r²SCAN predicts that Y2RhSbO7 in Imma has a mean longitudinal polar phonon of 57 meV. r2SCAN+rVV10 and r2SCAN gives AgGaSnSe4 in I-4 (remark: signs depend on the cell's orientation) a piezoelectric strain coefficient (d14) of 6.7 pC/N, a piezoelectric strain coefficient (d15) of -1.1 pC/N, a piezoelectric strain coefficient (d31) of 0.9 pC/N and a piezoelectric strain coefficient (d36) of 6.7 pC/N. r2SCAN+U predicts that Co3(BO3)2 kotoite (temperature: 600 K) has a frequency below which heat is carried in 100 nm grains (50%) of 93 cm-1 and a frequency below which heat is carried in 100 nm grains (90%) of 303 cm-1. r²SCAN predicts that YRu4Sb12 in Im-3 has an electrons per atom (filled shells, Y 4d) of 1.9, a band centre from the Fermi level (filled shells, Y 4d) of -2.54 eV, an electrons per atom (filled shells, Ru 4d) of 7.6, a band centre from the Fermi level (filled shells, Ru 4d) of -1.89 eV, an electrons per atom (filled shells, Sb 5s) of 1.6 and a band centre from the Fermi level (filled shells, Sb 5s) of -9.05 eV. HSE gives Bi2Si4O11 in P4_2/m a calculated least direct gap of 5.77 eV. r2SCAN with HSE06's shift gives amorphous germanium-antimony-tellurium-selenium (25 at.% Ge, 9 at.% Sb, 5 at.% Te and 61 at.% Se) (remark: a learned potential made the glass) a refractive index at 1550 nm of 2.704. HSE gives SrMg2Cu2 in I4/mmm a calculated band gap of 0.00 eV. r²SCAN gives CdGaBiTe in R3m (at the lattice parameters of CdAlBiTe) a mean distance to the nearest neighbour of 2.742 Å and a mean distance from the Ga site to its 4 nearest neighbours of 2.743 Å. HSE gives TlH3Br4 in R-3c a calculated band gap of 4.52 eV. r2SCAN + SOC gives Fe4RhIr3 in Pmmm a magnetic anisotropy constant of 1.44 MJ/m³ and a magnetic anisotropy energy of 0.24 meV per magnetic atom. HSE predicts that RbGdFeO3 in P2_1/m has a sizes of the largest moments within atomic spheres (Gd) of 6.87 μB and a sizes of the largest moments within atomic spheres (Fe) of 3.21 μB. HSE predicts that V_Sb in Sr3AlSb3 in Cmce (16g (0.16, 0.21, 0.62)) (remark: further charges may be stable) has a transition level above valence band (+2/+1) of 0.19 eV and a transition level below conduction band (+2/+1) of 0.84 eV. r2SCAN + SOC gives conduction electrons in ordered GaAl2O5 in Pnnm a highest power factor over relaxation time (600 K) of 11 ×10¹⁰ W/(m K² s) and a highest power factor over relaxation time (900 K) of 11 ×10¹⁰ W/(m K² s). r²SCAN gives Ba2VO2F5 in P-1 a r2SCAN gap without the coupling of 3.71 eV. r2SCAN+rVV10 predicts that Tl3PuSb2Se6 in C2/m has a site moments (Pu) of 4.83 μB. rSCAN gives RbAgF6 in R-3m a calculated smallest direct gap of 2.142 eV. HSE06 + SOC predicts that Ga3AsTe2Se in Cm has a undoped conductivity over relaxation time (900 K) of 0.0018 ×10¹⁸ per Ω m s. r²SCAN predicts that CuCd2InS4 in I-42m has a rms displacement along one axis at 298 K (Cu) of 0.138 Å, a rms displacement along one axis at 298 K (Cd) of 0.124 Å, a rms displacement along one axis at 298 K (In) of 0.109 Å and a rms displacement along one axis at 298 K (S) of 0.107 Å. r²SCAN gives tetragonal Sr2MgTeO6 a magnetic moment of 0.00 μB/atom. PBEsol+DMFT predicts that Sc3CoPt2 in P4/mmm has a largest lasting moment of a d shell in the paramagnet of 0.469 μB, a largest instantaneous moment of a d shell of 1.506 μB and a mass enhancement of the quasiparticles of 1.462. r2SCAN+rVV10 gives the (01-18) surface of MgZnSe2 in R3m a surface energy of 0.58 J/m2. HSE06 + SOC predicts that mobile holes (h⁺) in CaLa4Cu6S10 in P-1 has a Seebeck coefficient at 900 K (doping 1e+18 per cm³) of 667 μV/K, a Seebeck coefficient at 900 K (doping 1e+19 per cm³) of 469 μV/K, a Seebeck coefficient at 900 K (doping 1e+20 per cm³) of 277 μV/K and a Seebeck coefficient at 900 K (doping 1e+21 per cm³) of 112 μV/K. r2SCAN+rVV10 gives BaSb2Cl12 in P1 a volume of 28.1 Å³/atom. vdW-DF-cx predicts that Sn2BiSbTe5 in R3m has a formation energy of -0.21 eV/atom.